Task: estimate the r²SCAN result for FrReF6 [R-3m, rhombohedral].
Answer: average electron effective mass 15.00 m_e

Q: What does r2SCAN+U+rVV10 give for MnBr3 [P-1]?
A: The average electron effective mass is 2.70 m_e.

Task: estimate the r2SCAN+rVV10 result for K3Na2TlBr6 [C2/m].
Answer: average electron effective mass 0.88 m_e

Task: estimate the r²SCAN result for Cs3PtO4 [I4/mmm, tetragonal].
Answer: average electron effective mass 5.50 m_e

Q: What does r2SCAN+rVV10 give for CaPdCl6 [P-31c, trigonal]?
A: The average electron effective mass is 7.40 m_e.

Q: What does r²SCAN give for Tl2CdPbS4 [I-42m, tetragonal]?
A: The average electron effective mass is 0.49 m_e.

Task: estimate the r2SCAN+D3(BJ)-ATM result for Na2LaSbS4 [P2/m, monoclinic] (remark: doubtful).
Answer: average electron effective mass 0.40 m_e

Task: estimate the r²SCAN result for DyMoO4Br [P-1, triclinic].
Answer: average electron effective mass 1.80 m_e

Q: What does WC give for K2SnWO6 [Fm-3m, cubic]?
A: The average electron effective mass is 0.34 m_e.

Q: What does PBEsol give for MgZn6S6Se [R3m, rhombohedral] (under biaxial strain of +2% in the (0001) plane, other dimensions fixed)?
A: The average electron effective mass is 0.16 m_e.

Q: What does r²SCAN give for Cd3HgS2Se2 [R3m, rhombohedral]?
A: The average electron effective mass is 0.07 m_e.

Task: estimate the PBEsol result for Ga4BNP4 [Cm].
Answer: average electron effective mass 0.32 m_e

Q: What does r2SCAN+rVV10 give for Rb4Mg3Br10 [I4/mmm]?
A: The average electron effective mass is 0.46 m_e.

Q: What does vdW-DF2 give for YSiO [R-3m, rhombohedral]?
A: The average electron effective mass is 0.71 m_e.

Task: estimate the MS-B86bl result for In3Al2B3P8 [P222, orthorhombic].
Answer: average electron effective mass 0.29 m_e

Task: estimate the r²SCAN result for Ca4N2HBr [R-3m].
Answer: average electron effective mass 0.82 m_e

Q: What does r2SCAN+rVV10 give for InAlP2S8 [P222, orthorhombic]?
A: The average electron effective mass is 3.90 m_e.

Task: estimate the r²SCAN result for CsNaPtH2 [R3m].
Answer: average electron effective mass 0.66 m_e

Task: estimate the r2SCAN+rVV10 result for Rb2SrUS4 [P2/m, monoclinic].
Answer: average electron effective mass 2.80 m_e

Q: What does r²SCAN give for HfTa(PO4)3 [R3c, rhombohedral]?
A: The average electron effective mass is 3.20 m_e.

Task: estimate the rev-vdW-DF2 result for H2GaCl5 [P1, triclinic].
Answer: average electron effective mass 0.81 m_e

Q: What does PBEsol give for Rb3Na2AuSb2 [R-3m]?
A: The average electron effective mass is 0.17 m_e.

Task: estimate the r²SCAN result for Ba2AgAs [R-3m, rhombohedral].
Answer: average electron effective mass 0.34 m_e

Q: What does r²SCAN give for Mg2SbAs3 [Cmc2_1, orthorhombic] (at 1 GPa)?
A: The average electron effective mass is 0.38 m_e.

Q: What does LDA give for Ca2AgO6I [R3, rhombohedral]?
A: The average electron effective mass is 0.48 m_e.

Q: What does r2SCAN+D3(BJ) give for C22H24Te4 [P-1, triclinic]?
A: The average electron effective mass is 3.90 m_e.

Task: estimate the HSE06 result for CuSiAsS [R3m, rhombohedral].
Answer: average electron effective mass 0.26 m_e

Q: What does HSE06 with spin–orbit coupling give for ZrTiSe4 [P2/m, monoclinic]?
A: The average electron effective mass is 0.59 m_e.

Q: What does SCAN give for MgLaScO4 [Aem2, orthorhombic]?
A: The average electron effective mass is 1.12 m_e.

Task: estimate the r2SCAN+rVV10 result for CsHo3Te5 [Pnma, orthorhombic].
Answer: average electron effective mass 0.39 m_e

Task: estimate the HSE06 result for AgMnInS3 [P1, triclinic].
Answer: average electron effective mass 0.23 m_e

Task: estimate the r2SCAN+U result for PbGa2UBr8 [P2/m].
Answer: average electron effective mass 33.00 m_e